First-principles data

With DFT (r2SCAN), we obtain for Ta2FeCoIr2Zn2 [P-4m2] a Ta 5d PDOS at EF (states/eV/Ta atom) of 0.31, a Fe 3d PDOS at EF (states/eV/Fe atom) of 1.17, a Co 3d PDOS at EF (states/eV/Co atom) of 0.33, an Ir 5d PDOS at EF (states/eV/Ir atom) of 0.29 and a Zn 3d PDOS at EF (states/eV/Zn atom) of 0.012.

Calculations on MgPd6Al [P4/mmm] with DFT (r2SCAN) yield a Pd 4d PDOS at EF (states/eV/Pd atom) of 0.89 and an Al 3p PDOS at EF (states/eV/Al atom) of 0.12.

With DFT (r2SCAN), we obtain for Y5Ir3 [P63/mcm] an Y 4d PDOS at EF (states/eV/Y atom) of 0.65 and an Ir 5d PDOS at EF (states/eV/Ir atom) of 0.20.

Calculations on Mg4Ga3 [P63/m] with DFT (r2SCAN) yield a Ga 4s PDOS at EF (states/eV/Ga atom) of 0.13 and a Ga 4p PDOS at EF (states/eV/Ga atom) of 0.43.

Calculations on BaTeSe2 [C222] with r2SCAN+rVV10 yield a Ba 5d PDOS at EF (states/eV/Ba atom) of 0.041, a Te 5s PDOS at EF (states/eV/Te atom) of 0.015, a Te 5p PDOS at EF (states/eV/Te atom) of 0.21 and a Se 4p PDOS at EF (states/eV/Se atom) of 0.20.

Calculations on BiAlSe2 [C2/c] with r2SCAN+rVV10 yield a Bi 6s PDOS at EF (states/eV/Bi atom) of 0.021, a Bi 6p PDOS at EF (states/eV/Bi atom) of 0.37, an Al 3p PDOS at EF (states/eV/Al atom) of 0.006 and a Se 4p PDOS at EF (states/eV/Se atom) of 0.017.

With DFT (r2SCAN), we obtain for Y4ZnAl12 [Im-3m] an Y 4d PDOS at EF (states/eV/Y atom) of 0.55, a Zn 3d PDOS at EF (states/eV/Zn atom) of 0.024 and an Al 3p PDOS at EF (states/eV/Al atom) of 0.24.

Calculations on Mo3MnB4 [Pm] with DFT (r2SCAN) yield a Mo 4d PDOS at EF (states/eV/Mo atom) of 0.65, a Mn 3d PDOS at EF (states/eV/Mn atom) of 0.47 and a B 2p PDOS at EF (states/eV/B atom) of 0.075.

Calculations on Hg4Te3S [P-4m2] with r2SCAN+rVV10 yield a Hg 5d PDOS at EF (states/eV/Hg atom) of 0.001, a Te 5s PDOS at EF (states/eV/Te atom) of 0.00, a Te 5p PDOS at EF (states/eV/Te atom) of 0.011 and a S 3p PDOS at EF (states/eV/S atom) of 0.005.

With r2SCAN+rVV10, we obtain for La6OsPt2Cl3 [C2/m] a La 5d PDOS at EF (states/eV/La atom) of 0.85, a La 4f PDOS at EF (states/eV/La atom) of 0.10, an Os 5d PDOS at EF (states/eV/Os atom) of 0.059, a Pt 5d PDOS at EF (states/eV/Pt atom) of 0.053 and a Cl 3p PDOS at EF (states/eV/Cl atom) of 0.032.

Calculations on Y2Ir2Cu [C2/c] with DFT (r2SCAN) yield an Y 4d PDOS at EF (states/eV/Y atom) of 0.38, an Ir 5d PDOS at EF (states/eV/Ir atom) of 0.38 and a Cu 3d PDOS at EF (states/eV/Cu atom) of 0.16.

Calculations on LaAg [Pnma] with DFT (r2SCAN) yield a La 5d PDOS at EF (states/eV/La atom) of 0.89, a La 4f PDOS at EF (states/eV/La atom) of 0.094 and an Ag 4d PDOS at EF (states/eV/Ag atom) of 0.035.

Calculations on Fe2Rh5Pt5 [C2/m] with DFT (r2SCAN) yield a Fe 3d PDOS at EF (states/eV/Fe atom) of 0.38, a Rh 4d PDOS at EF (states/eV/Rh atom) of 1.15 and a Pt 5d PDOS at EF (states/eV/Pt atom) of 0.65.

With DFT (r2SCAN), we obtain for full-Heusler Co2MnAl a Co 3d PDOS at EF (states/eV/Co atom) of 0.51, a Mn 3d PDOS at EF (states/eV/Mn atom) of 0.39 and an Al 3p PDOS at EF (states/eV/Al atom) of 0.11.

With DFT (r2SCAN), we obtain for Y2Zr3Rh4 [P21/c] an Y 4d PDOS at EF (states/eV/Y atom) of 0.49, a Zr 4d PDOS at EF (states/eV/Zr atom) of 0.71 and a Rh 4d PDOS at EF (states/eV/Rh atom) of 0.20.

Calculations on Zr2Te3 [P21/m] with r2SCAN+rVV10 yield a Zr 4d PDOS at EF (states/eV/Zr atom) of 0.42, a Te 5s PDOS at EF (states/eV/Te atom) of 0.003 and a Te 5p PDOS at EF (states/eV/Te atom) of 0.048.

With DFT (r2SCAN), we obtain for V12IrAl3 [Pmmm] a V 3d PDOS at EF (states/eV/V atom) of 1.34, an Ir 5d PDOS at EF (states/eV/Ir atom) of 0.18 and an Al 3p PDOS at EF (states/eV/Al atom) of 0.22.

Calculations on Sr2PtSn2 [C2/m] with DFT (r2SCAN) yield a Sr 4d PDOS at EF (states/eV/Sr atom) of 0.35, a Pt 5d PDOS at EF (states/eV/Pt atom) of 0.30, a Sn 5s PDOS at EF (states/eV/Sn atom) of 0.029 and a Sn 5p PDOS at EF (states/eV/Sn atom) of 0.50.

With DFT (r2SCAN), we obtain for La2MgAg3In4 [P-4m2] a La 5d PDOS at EF (states/eV/La atom) of 1.10, a La 4f PDOS at EF (states/eV/La atom) of 0.11, an Ag 4d PDOS at EF (states/eV/Ag atom) of 0.078, an In 5s PDOS at EF (states/eV/In atom) of 0.034 and an In 5p PDOS at EF (states/eV/In atom) of 0.64.

Calculations on Sc2S3-type ytterbium(III) selenide with r2SCAN+rVV10 yield an Yb 5d PDOS at EF (states/eV/Yb atom) of 0.051, an Yb 4f PDOS at EF (states/eV/Yb atom) of 1.31 and a Se 4p PDOS at EF (states/eV/Se atom) of 0.29.

Calculations on ZrTi2Ga [P4/mmm] with DFT (r2SCAN) yield a Zr 4d PDOS at EF (states/eV/Zr atom) of 0.65, a Ti 3d PDOS at EF (states/eV/Ti atom) of 0.64, a Ga 4s PDOS at EF (states/eV/Ga atom) of 0.008 and a Ga 4p PDOS at EF (states/eV/Ga atom) of 0.18.

With DFT (r2SCAN), we obtain for Ba2Ru2As2N [C2/m] a Ba 5d PDOS at EF (states/eV/Ba atom) of 0.26, a Ru 4d PDOS at EF (states/eV/Ru atom) of 0.84, an As 4s PDOS at EF (states/eV/As atom) of 0.015, an As 4p PDOS at EF (states/eV/As atom) of 0.25 and a N 2p PDOS at EF (states/eV/N atom) of 0.29.

With DFT (r2SCAN), we obtain for Am4Cm6O19 [Cm] an Am 6d PDOS at EF (states/eV/Am atom) of 0.016, an Am 5f PDOS at EF (states/eV/Am atom) of 0.63, a Cm 6d partial density of states at the Fermi level per eV per Cm atom of 0.019, a Cm 5f partial density of states at the Fermi level per eV per Cm atom of 0.47 and an O 2p PDOS at EF (states/eV/O atom) of 0.20.

With DFT (r2SCAN), we obtain for ZrSn3 [Cmcm] a Zr 4d PDOS at EF (states/eV/Zr atom) of 0.54, a Sn 5s PDOS at EF (states/eV/Sn atom) of 0.058 and a Sn 5p PDOS at EF (states/eV/Sn atom) of 0.17.

With DFT (r2SCAN), we obtain for Ca3Rh4Sn13 [Pm-3n] a Ca 3d PDOS at EF (states/eV/Ca atom) of 0.28, a Rh 4d PDOS at EF (states/eV/Rh atom) of 0.31, a Sn 5s PDOS at EF (states/eV/Sn atom) of 0.082 and a Sn 5p PDOS at EF (states/eV/Sn atom) of 0.45.

Calculations on Zr6C5O [C2/m] with DFT (r2SCAN) yield a Zr 4d PDOS at EF (states/eV/Zr atom) of 0.29, a C 2p PDOS at EF (states/eV/C atom) of 0.12 and an O 2p PDOS at EF (states/eV/O atom) of 0.085.

Calculations on Sr2MnPt3As4 [P-4m2] with DFT (r2SCAN) yield a Sr 4d PDOS at EF (states/eV/Sr atom) of 0.15, a Mn 3d PDOS at EF (states/eV/Mn atom) of 0.32, a Pt 5d PDOS at EF (states/eV/Pt atom) of 0.26, an As 4s PDOS at EF (states/eV/As atom) of 0.029 and an As 4p PDOS at EF (states/eV/As atom) of 0.27.

Calculations on ScNi2Ge3 [I4/mmm] with DFT (r2SCAN) yield a Sc 3d PDOS at EF (states/eV/Sc atom) of 0.70, a Ni 3d PDOS at EF (states/eV/Ni atom) of 0.56, a Ge 4s PDOS at EF (states/eV/Ge atom) of 0.033 and a Ge 4p PDOS at EF (states/eV/Ge atom) of 0.25.

With DFT (r2SCAN), we obtain for ScZrRhCu [F-43m] a Sc 3d PDOS at EF (states/eV/Sc atom) of 0.56, a Zr 4d PDOS at EF (states/eV/Zr atom) of 1.20, a Rh 4d PDOS at EF (states/eV/Rh atom) of 0.35 and a Cu 3d PDOS at EF (states/eV/Cu atom) of 0.15.

Calculations on Y6Mg5Ge [Cmmm] with DFT (r2SCAN) yield an Y 4d PDOS at EF (states/eV/Y atom) of 1.35, a Ge 4s PDOS at EF (states/eV/Ge atom) of 0.009 and a Ge 4p PDOS at EF (states/eV/Ge atom) of 0.22.

Calculations on G-phase Ta6Co16Ge7 with DFT (r2SCAN) yield a Ta 5d PDOS at EF (states/eV/Ta atom) of 0.54, a Co 3d PDOS at EF (states/eV/Co atom) of 0.62, a Ge 4s PDOS at EF (states/eV/Ge atom) of 0.014 and a Ge 4p PDOS at EF (states/eV/Ge atom) of 0.17.

Calculations on NbV5Mo6 [Immm] with DFT (r2SCAN) yield a Nb 4d PDOS at EF (states/eV/Nb atom) of 0.36, a V 3d PDOS at EF (states/eV/V atom) of 0.58 and a Mo 4d PDOS at EF (states/eV/Mo atom) of 0.45.